First-principles data

* AgBSe2(110) slab (I-42d): DD-RSH-CAM, as a correction to r2SCAN+rVV10 surface electron affinity by DD-RSH-CAM 3.03 eV, surface ionisation energy by DD-RSH-CAM at the most stable face 5.79 eV
* Ag2CuBrCl2 (Cmc21): hybrid DFT (HSE06) calculated band gap 2.31 eV